DFT results

- D022 titanium trialuminide: rev-vdW-DF2 volume of the unit cell 126.2 Å³, number of formula units Z 2, volume per atom 15.78 Å³